Computed values

Mg2AgGa5 in I4/mmm
functional: DFT-r2SCAN
intraband plasma frequency: 8.42 eV
root-mean-square Fermi velocity: 11.9 ×10⁵ m/s
λ × ρ<sub>0</sub>: 8.65 ×10⁻¹⁶ Ω m²
min. plasma freq.: 8.14 eV
largest intraband plasma frequency: 8.96 eV
resistivity scaling figure of merit ρλ for the best axis: 7.72 ×10⁻¹⁶ Ω m²

Ba<sub>4</sub>RhBi in C2/c, no. 15
functional: DFT-r2SCAN
intraband plasma frequency: 1.56 eV
root-mean-square Fermi velocity: 2.50 ×10⁵ m/s
λ × ρ<sub>0</sub>: 58.5 ×10⁻¹⁶ Ω m²
min. plasma freq.: 1.21 eV
largest intraband plasma frequency: 2.07 eV
resistivity scaling figure of merit ρλ for the best axis: 39.9 ×10⁻¹⁶ Ω m²

La<sub>8</sub>CoRh<sub>2</sub>Ir in P2/m, no. 10
functional: DFT-r2SCAN
intraband plasma frequency: 2.54 eV
root-mean-square Fermi velocity: 3.13 ×10⁵ m/s
λ × ρ<sub>0</sub>: 25.5 ×10⁻¹⁶ Ω m²
min. plasma freq.: 2.46 eV
largest intraband plasma frequency: 2.65 eV
resistivity scaling figure of merit ρλ for the best axis: 23.9 ×10⁻¹⁶ Ω m²

Sr8NiIn2 in C2/m
functional: DFT-r2SCAN
intraband plasma frequency: 2.10 eV
root-mean-square Fermi velocity: 3.47 ×10⁵ m/s
min. plasma freq.: 1.34 eV
largest intraband plasma frequency: 2.89 eV

La4Pd12Au in Im-3m
functional: DFT-r2SCAN
intraband plasma frequency: 3.58 eV
root-mean-square Fermi velocity: 6.66 ×10⁵ m/s
λ × ρ<sub>0</sub>: 26.4 ×10⁻¹⁶ Ω m²

Y<sub>2</sub>MgNi<sub>4</sub>Ga<sub>3</sub> in P-4m2, no. 115
functional: DFT-r2SCAN
intraband plasma frequency: 4.44 eV
root-mean-square Fermi velocity: 4.57 ×10⁵ m/s
λ × ρ<sub>0</sub>: 11.9 ×10⁻¹⁶ Ω m²
min. plasma freq.: 3.69 eV
largest intraband plasma frequency: 4.77 eV
resistivity scaling figure of merit ρλ for the best axis: 9.92 ×10⁻¹⁶ Ω m²

Sc<sub>5</sub>Zr<sub>5</sub>Sb<sub>6</sub> in Amm2, no. 38
functional: DFT-r2SCAN
intraband plasma frequency: 2.85 eV
root-mean-square Fermi velocity: 3.70 ×10⁵ m/s
λ × ρ<sub>0</sub>: 24.5 ×10⁻¹⁶ Ω m²
min. plasma freq.: 2.14 eV
largest intraband plasma frequency: 3.80 eV
resistivity scaling figure of merit ρλ for the best axis: 15.4 ×10⁻¹⁶ Ω m²

Ca3Pt2Sb3 in Cmcm
functional: DFT-r2SCAN
intraband plasma frequency: 2.76 eV
root-mean-square Fermi velocity: 5.25 ×10⁵ m/s
λ × ρ<sub>0</sub>: 36.1 ×10⁻¹⁶ Ω m²
min. plasma freq.: 2.32 eV
largest intraband plasma frequency: 3.42 eV
resistivity scaling figure of merit ρλ for the best axis: 25.3 ×10⁻¹⁶ Ω m²

Ca<sub>2</sub>RhIr<sub>3</sub>Si<sub>4</sub> in P-4m2, no. 115
functional: DFT-r2SCAN
intraband plasma frequency: 4.11 eV
root-mean-square Fermi velocity: 5.02 ×10⁵ m/s
λ × ρ<sub>0</sub>: 16.0 ×10⁻¹⁶ Ω m²
min. plasma freq.: 2.09 eV
largest intraband plasma frequency: 4.81 eV
resistivity scaling figure of merit ρλ for the best axis: 11.8 ×10⁻¹⁶ Ω m²

Sc<sub>3</sub>Au<sub>2</sub>Zn in P4/mmm, no. 123
functional: DFT-r2SCAN
intraband plasma frequency: 4.76 eV
root-mean-square Fermi velocity: 5.17 ×10⁵ m/s
λ × ρ<sub>0</sub>: 11.7 ×10⁻¹⁶ Ω m²
min. plasma freq.: 4.45 eV
largest intraband plasma frequency: 4.91 eV
resistivity scaling figure of merit ρλ for the best axis: 11.0 ×10⁻¹⁶ Ω m²

MoPd<sub>4</sub> in I4/m, no. 87
functional: DFT-r2SCAN
intraband plasma frequency: 4.13 eV
root-mean-square Fermi velocity: 3.19 ×10⁵ m/s
λ × ρ<sub>0</sub>: 10.8 ×10⁻¹⁶ Ω m²
min. plasma freq.: 4.09 eV
largest intraband plasma frequency: 4.21 eV
resistivity scaling figure of merit ρλ for the best axis: 10.6 ×10⁻¹⁶ Ω m²

Ti<sub>4</sub>Ni<sub>2</sub>Zn<sub>5</sub> in P2/m, no. 10
functional: DFT-r2SCAN
intraband plasma frequency: 2.94 eV
root-mean-square Fermi velocity: 2.80 ×10⁵ m/s
λ × ρ<sub>0</sub>: 17.1 ×10⁻¹⁶ Ω m²
min. plasma freq.: 2.37 eV
largest intraband plasma frequency: 3.72 eV
resistivity scaling figure of merit ρλ for the best axis: 10.9 ×10⁻¹⁶ Ω m²